Simulation summary

compound & space group & system & theory & electron work function [eV] \\
\hline
VMo4 & R-3m & (0001) surface, 17.9 Å film & r2SCAN+SOC & 3.91 \\
intermetallic TaCr$_{2}$(100) surface & Fd$\bar{3}$m & terminated by 2 Cr over Ta & r2SCAN meta-GGA & 4.05 \\